Computed values

When FeCo2Ir2 (R-3m) is calculated with DFT (r2SCAN), the unit cell volume (hexagonal axes) is 189.6 Å³ and the number of formula units Z is 3.
We ran DFT-PBEsol on rhombohedral CoNiAl2 (R3m) and found that its unit cell volume (hexagonal axes, Z = 3) is 150.6 Å³.
We ran vdW-DF3-opt1 on tetragonal silver aluminum ditelluride (P4_2/m) and found that its unit cell volume (8 atoms) is 264.6 Å³ and its volume per atom is 33.08 Å³.
We ran r2SCAN+rVV10 on cubic IrSbTe (P2_13) and found that its unit cell volume (12 atoms) is 265.1 Å³ and its volume per atom is 22.09 Å³.